Simulation summary

* AuCuF6 [#148]: r2SCAN volume of the unit cell (hexagonal axes) 336.3 Å³, number of formula units Z 3
* IrRhAl2 [#156]: PBEsol unit-cell volume (Z = 1) 57.31 Å³
* MoPt2Cu [#123]: PBEsol cell volume V 56.23 Å³, number of atoms in the cell 4, volume per atom 14.06 Å³
* Ga3AlN4 [#25]: HSE06 conventional cell volume 88.96 Å³, number of formula units Z 1
* KLiTa2O6 [#155]: PBE volume of the unit cell (hexagonal axes) 367.0 Å³, number of formula units Z 3
* TiCr2Te5S [#8]: rVV10 cell volume V (18 atoms) 467.5 Å³, volume per atom 25.97 Å³
* RbAgTe [#194]: r2SCAN cell volume (Z = 2) 207.3 Å³
* Cs3RbH4 [Pm-3m]: SevenNet-0+D3(BJ) (machine-learned potential) volume of the unit cell 241.9 Å³, number of formula units Z 1